Computed values

Crystal  Symmetry  Functional  Result
Sr4YS5  I4/m, tetragonal  r2SCAN+rVV10  energy above hull 38 meV/atom; cohesive energy 5.17 eV/atom; states at Fermi level 0.24 per eV per atom; unenhanced Sommerfeld coefficient 5.7 mJ/(mol K²); density 3.90 g/cm³
Co3Ni2  R-3m, rhombohedral  PBEsol+DMFT  electronic heat capacity coefficient γ 61.10 mJ/(mol K²)
YMnSb3  Pbcm, orthorhombic  r²SCAN  energy above hull 66 meV/atom; cohesive energy 3.58 eV/atom; states at Fermi level 0.36 per eV per atom; unenhanced Sommerfeld coefficient 4.30 mJ/(mol K²); density 6.91 g/cm³; formation energy with spin-orbit coupling -0.588 eV/atom
Hf3CrCo8  R3m  r²SCAN  energy above hull 31 meV/atom; cohesive energy 5.24 eV/atom; states at Fermi level 0.96 per eV per atom; unenhanced Sommerfeld coefficient 27.1 mJ/(mol K²); density 11.03 g/cm³; formation energy with spin-orbit coupling -0.208 eV/atom